At the PBEsol+DMFT level, tetragonal Nb1 O4 Sr2 (#139) (+2% uniaxial strain parallel to [110]) shows a Sommerfeld coefficient γ of 12.684 mJ/(mol K²). According to PBEsol+DMFT, ZnTi2O4 (Fd-3m) (+2% biaxial strain in the (111) plane, other dimensions held) has a Sommerfeld coefficient γ of 29.176 mJ/(mol K²).